Computed values

Q: What does r2SCAN give for La2Pt2Ag3 (C2/m, no. 12)?
A: The elastic constant C46 is 5.3 GPa.

Task: estimate the r2SCAN+rVV10 result for PdZrTe2 (P3m1, no. 156).
Answer: K0 39 GPa

Q: What does HSE06 give for Ba2Sc2O5 (P4/mmm, no. 123) (pressure: 6 GPa)?
A: The V/N is 14.9 Å³/atom.

Task: estimate the r2SCAN+rVV10 result for FrYbCl3 (Pm-3m, no. 221).
Answer: mean Bader atomic volume of francium 42.4 Å3, mean Bader atomic volume of ytterbium 15.7 Å3 and mean Bader atomic volume of chlorine 32.6 Å3

Q: What does PBEsol give for Cs2KOI (P4/mmm, no. 123)?
A: The V/N is 36.2 Å³/atom.

Task: estimate the r2SCAN result for SnTa3(PO4)6 (R3, no. 146).
Answer: energy above the convex hull 3 meV per atom, crystal binding energy relative to isolated atoms 5.97 eV/atom, density ρ 4.22 g/cc and DFT+SOC formation energy -2.568 eV/atom

Task: estimate the r2SCAN+rVV10 result for amorphous Ge46S49Te5 (remark: a learned potential made the glass; this method failed its lab check; its conductivities tend to be low).
Answer: thermal conductivity at room temperature from Allen-Feldman theory 0.228 W/mK and Dth at room temperature 0.152 mm²/s

Q: What does r2SCAN shifted to the HSE06 gap give for KTlUO4 (I4mm, no. 107)?
A: The no(589 nm) is 2.07 and the c-axis refractive index at 589 nm is 2.10.

Q: What does r2SCAN with HSE06 band edges give for O on F's site in RbZnBe3F9 (P-6c2) (site 6k at 0.42 0.28 0.25, in the growth that favours it most)?
A: The formation energy (charge +1, Fermi level at VBM) is 1.04 eV, the formation energy (charge 0, Fermi level at VBM) is 1.94 eV and the formation energy (charge -1, Fermi level at VBM) is 6.31 eV.

Task: estimate the r2SCAN result for PdCu14Zn (Amm2, no. 38).
Answer: ΔEf -0.04 eV/atom

Task: estimate the phonons alone in r2SCAN, at 300 K result for θ-CuGa2 (P4/mmm) (spin-orbit: if heavy).
Answer: ρph(300 K) 7.31 μΩ-cm and electron mean free path λ at room temperature (r2SCAN, with any SOC correction) 14.1 nm

Q: What does r2SCAN+rVV10 give for C8H5F (P21, no. 4)?
A: The number of electrons in occupied 2p states per C atom is 2.8, the C 2p-band center vs. VBM (occupied states) is -4.15 eV, the number of electrons in occupied 1s states per H atom is 0.7, the H 1s-band center vs. VBM (occupied states) is -5.83 eV, the number of electrons in occupied 2p states per F atom is 5.3 and the F 2p-band center vs. VBM (occupied states) is -5.67 eV.